## BaBi2O4 in R-3m
r²SCAN+rVV10 results
dNN(Bi–O): 2.01 angstrom
dNN(Ba–O): 2.66 angstrom